First-principles data

- ErZn11Al (C2/m), neutral point defect v(Er), in the erbium-rich limit: r2SCAN meta-GGA defect formation enthalpy ΔH_f 3.56 eV
- MnPt4PdAs (P4/mmm), neutral Pt-on-Pd antisite, 28-atom cell, from the pure elements: DFT (PBEsol) defect formation enthalpy ΔH_f 0.03 eV
- Cs2AgCuO4 (Amm2), neutral point defect v(Cu), relative to the pure elements, supercell of 32 atoms: r2SCAN meta-GGA (remark: doubtful) defect formation enthalpy ΔH_f 5.35 eV
- C14H8Cu2N6O (C2/c), neutral Cu vacancy, Cu-rich: r²SCAN+rVV10 defect formation enthalpy ΔH_f 2.35 eV
- CoBi3 (P2_1/c), neutral point defect v(Bi), in the bismuth-rich limit, 4e position at fractional coordinates 0.17, 0.1, 0.13: r²SCAN+rVV10 defect formation enthalpy ΔH_f 0.71 eV
- Mg2CdZn3S6 (Cm), neutral point defect v(S) (next to 4 Zn), relative to the pure elements, supercell of 24 atoms: r²SCAN+SOC defect formation enthalpy ΔH_f 4.28 eV
- SiGe (P1), neutral point defect v(Ge) (site 2 of 7), Ge-rich environment, 28 atoms per supercell: r²SCAN+rVV10 (remark: doubtful: it includes the strain energy of another functional's geometry) defect formation enthalpy ΔH_f 3.38 eV
- Ta5Ga2Si (Fmmm), neutral point defect Ga(Si), relative to the pure elements, supercell of 32 atoms: BLYP (remark: doubtful: it includes the strain energy of another functional's geometry) defect formation enthalpy ΔH_f 0.79 eV